{"formula": "YPdP", "sg": "No. 194", "xc": "HSE06", "cell volume [Å³]": 111.8, "number of atoms in the cell": 6}
{"formula": "BaCO3", "sg": "No. 63", "xc": "r2SCAN", "unit cell volume (Z = 4) [Å³]": 284.0}